Calculations on a neutral vacant Si site in Si₂As₂H₇ (space group P-1) (in the silicon-rich limit) with r2SCAN yield a formation energy of 0.1 eV. With r2SCAN, we obtain for a neutral Ti-on-V antisite in Hf2TiV2S10 (space group P-3m1) (45-atom cell, from the pure elements) (remark: doubtful: it includes the strain energy of another functional's geometry) a formation energy of -1.5 eV. Calculations on a neutral Au-on-S antisite in AuCoS₂ (space group P2/c) (relative to the pure elements, supercell of 32 atoms) with r2SCAN yield a formation energy of 2.2 eV. With PBEsol, we obtain for a neutral vacant Y site (next to 3 As and 3 S) in Y₆As₂PS₃ (space group P-1) (relative to the pure elements, supercell of 36 atoms) a formation energy of 3.2 eV. Calculations on a neutral Ir vacancy in monoclinic BaIrO3 (space group C2/m) (site 4i at 0.42 0 0.33, Ir-rich) with r2SCAN yield a formation energy of 0.4 eV. Calculations on a neutral Ga vacancy in perovskite YGaO3 (space group Pnma) (Ga-rich) with r2SCAN yield a formation energy of 9.3 eV. Calculations on a neutral W-on-Mo antisite (next to 4 Mo and 4 W) in ordered W₀.₆₂₅Mo₀.₃₇₅ (space group Pmm2) (tungsten-rich, 32 atoms/cell) with HSE06 (remark: doubtful: it includes the strain energy of another functional's geometry) yield a formation energy of 0.0 eV. With r²SCAN+D3(BJ)-ATM, we obtain for a neutral Rh-on-Pt antisite in Sr₂Rh₃Pt (space group R-3m) (relative to the pure elements, supercell of 24 atoms) a formation energy of 1.2 eV. With r2SCAN, we obtain for a neutral P vacancy in zinc-blende BP (space group F-43m) (P-rich) a formation energy of 6.0 eV. With MACE-MPA-0 (machine-learned potential), we obtain for a neutral V-on-W antisite (site 2 of 2) in W2V2S7Se (space group P3m1) (36-atom cell, from the pure elements) (remark: doubtful: it includes the strain energy of another functional's geometry) a formation energy of -0.2 eV. Calculations on a neutral vacant Se site in GeAs₄Se₈ (space group F-43m) (16e (0.12, 0.12, 0.12), Se-rich environment) with r²SCAN+rVV10 yield a formation energy of 0.8 eV. Calculations on a neutral vacant Rh site in BaPdRhGe₂ (space group I-4m2) (relative to the pure elements, supercell of 25 atoms) with PET-OMAD-S (machine-learned potential) (remark: doubtful: it relaxed to a cell whose proportions differ from the given one's by over 8%) yield a formation energy of 1.4 eV. With PBEsol+SOC, we obtain for a neutral In-on-Sc antisite in ScIrCoIn (space group F-43m) (relative to the pure elements, supercell of 32 atoms) a formation energy of 1.9 eV. Calculations on a neutral vacant I site (2-fold site) in RbMnI₃ (space group P-1) (relative to the pure elements, supercell of 30 atoms) with PBEsol yield a formation energy of 2.9 eV. With r²SCAN+rVV10, we obtain for a neutral vacant Sn site in In₄SnS₄ (space group Pa-3) (in the tin-rich limit) a formation energy of 3.5 eV. Calculations on a neutral vacant N site in Ta₆C₃N (space group R3) (in the nitrogen-rich limit) with r2SCAN yield a formation energy of 2.5 eV.